Calculated properties

## Al3 Ti4 Zn1 (P4/mmm)
r2SCAN results
theoretical band gap: 0.0 eV

## B1 In4 N1 P4 (R3m), in the unit cell of Ga4BNP4
HISS results
remark: doubtful
theoretical band gap: 0.5 eV

## Tl2ZrBr2Cl4 (C2/m)
HSE06 results
theoretical band gap: 3.9 eV

## NaLa2CsTe4 (P2/m), on the lattice of NaLa2TlTe4
GW (G0W0 from PBE) results
theoretical band gap: 2.1 eV

## Ca1 Co4 Ge4 La1 (P4/mmm)
WC results
theoretical band gap: 0.0 eV

## Br5 Cl1 Cu6 (P3m1)
HSE06 results
theoretical band gap: 2.6 eV

## Ir8 Ti1 (I4/mmm)
r2SCAN results
theoretical band gap: 0.0 eV

## Cs4 La3 Se8 U1 (R-3m)
HSE06 results
theoretical band gap: 1.2 eV

## Li1 S1 Sb1 Se1 (Cc)
HSE06 results
theoretical band gap: 0.2 eV

## Ge1 In1 Te1 (R-3m)
HSEsol results
remark: without spin-orbit coupling
theoretical band gap: 0.1 eV

## Br2 I4 Rb2 Th1 (C2/m)
HSE06 results
theoretical band gap: 4.1 eV

## NaFeInF6 (P42nm)
HSE06 results
theoretical band gap: 2.7 eV

## Rh1 Sb1 Se4 (C2/m)
r²SCAN+rVV10 results
theoretical band gap: 0.4 eV

## orthoferrite YFO, lattice parameters and atomic positions from r2SCAN+U
G0W0 from r²SCAN+U with spin-orbit coupling results
theoretical band gap: 3.8 eV
experimental value: band gap = 2.6 eV (n-type)

## Na1 O1 S2 V2 (P4/mmm)
PBEsol results
theoretical band gap: 0.0 eV

## Ca3Sc2Si3O12 (Ia-3d)
HSE06 results
theoretical band gap: 6.0 eV

## RuTe7Se32 (P1)
HSE06 results
theoretical band gap: 0.7 eV

## ordered Ga0.2Al0.8N (I-4)
r²SCAN+D3(BJ) results
theoretical band gap: 4.0 eV

## N4 W2 Zr1 (Pnnm)
HSE06 results
theoretical band gap: 0.0 eV

## Rh1 Ru1 Si2 (Cm)
r2SCAN results
theoretical band gap: 0.0 eV

## SrHg3F8 (Pm-3m)
HSE06 results
theoretical band gap: 3.6 eV

## La1 Se1 Te1 Tl1 (R3m)
r2SCAN results
theoretical band gap: 1.7 eV

## Br9 Cs3 Hg1 Mn2 (R3m)
HSE06 results
theoretical band gap: 2.4 eV

## Al3 As2 Sb1 (Imm2), under biaxial strain of +4.5% in the (010) plane, other dimensions fixed
SCAN+rVV10 results
theoretical band gap: 1.2 eV